Crystal, Symmetry, Theory, T_c using a Morel–Anderson pseudopotential μ* of 0.10 [K], T_c using a Morel–Anderson pseudopotential μ* of 0.16 [K]
LaPdSb2, P4/nmm, PBEsol + spin-orbit coupling, 6.9, 5.2
Pd₅AlSi, P4/mmm, DFT (r2SCAN), 0.00, 0.00